{"compound": "C8H10Cd2N4O10S", "space_group": "P-1, #2", "method": "r²SCAN with spin–orbit coupling", "Eg (r2SCAN+SOC) [eV]": 4.32}
{"compound": "ordered K1.5Na0.5ZnSn", "space_group": "Pm, #6", "method": "r²SCAN with spin–orbit coupling", "Eg (r2SCAN+SOC) [eV]": 0.31}
{"compound": "barium chromate", "space_group": "P21/c, #14", "experimental value": "BaCrO4 (Pnma): band gap 2.63 eV", "method": "r²SCAN with spin–orbit coupling", "Eg (r2SCAN+SOC) [eV]": 3.22}
{"compound": "Bi2SrLi2Na2", "space_group": "R-3m, #166", "method": "r²SCAN with spin–orbit coupling", "Eg (r2SCAN+SOC) [eV]": 0.38}
{"compound": "cubic Sn2K2O3", "method": "r²SCAN with spin–orbit coupling", "Eg (r2SCAN+SOC) [eV]": 1.39}
{"compound": "Halon 1301", "space_group": "P21/c, #14", "method": "r²SCAN with spin–orbit coupling", "Eg (r2SCAN+SOC) [eV]": 5.35}
{"compound": "Ba3TiS5", "space_group": "I4/mcm", "method": "r²SCAN with spin–orbit coupling", "Eg (r2SCAN+SOC) [eV]": 1.68}
{"compound": "C14H15NO5S", "space_group": "Cc, #9", "method": "r²SCAN with spin–orbit coupling", "Eg (r2SCAN+SOC) [eV]": 2.94}